Crystal, Symmetry, Case, Functional, me* [mₑ]
trigonal ZrSn2S6, P-31m, "free-standing 2D crystal, 1 monolayer", mTASK, 0.40
cubic Rb2MgZnF6, Fm-3m, -, r2SCAN meta-GGA, 0.52
rhombohedral Be2Zn3S5, R3m, under 2.5 GPa pressure, HSE06 hybrid DFT, 0.40
triclinic K3TcO2(CN)4, P-1, -, r2SCAN meta-GGA, 17.00
monoclinic Mg3ZnGe4O12, C2, -, r2SCAN meta-GGA, 0.35
Ca3Al2O6, I4/mmm, -, GGA-PBEsol, 0.56
monoclinic Rb2BiScTe4, P2/m, -, r2SCAN+rVV10, 0.86
Li3LaSm2Se6, C2/m, -, r2SCAN meta-GGA, 0.48